Computed values

Calculations on monoclinic CdMgSb2Sr3Te2 (P2/m) with r²SCAN+rVV10 yield a mean atomic volume of 33.2 Å3/atom.
With r2SCAN meta-GGA, we obtain for CeMgZn2 (Fm-3m) a 5d-projected local density of states at the Fermi level per eV per cerium atom of 0.75, a 4f-projected local density of states at the Fermi level per eV per cerium atom of 1.30 and a 3d-projected local density of states at the Fermi level per eV per zinc atom of 0.008.
Calculations on tetragonal K2MgS4Sn (I-42m) with HSE06 hybrid DFT yield a ΔHf of -1.13 eV per atom.
Calculations on MgB2(0001)/TiO2(112) [I4_1/amd] with r²SCAN+rVV10 (remark: this method failed a lab check: work of separation) yield a W_sep of 1.75 J/m2.